Simulation summary

Dilute-limit Pt incorporation in Ca5Ir3O12 (calcium iridium oxide) (space group P-62m, hexagonal) was studied in r²SCAN (remark: it replaces Ir; with a chemical potential of -1.1 eV for the replaced atom), where its solution energy relative to the elemental solute equals -0.66 eV.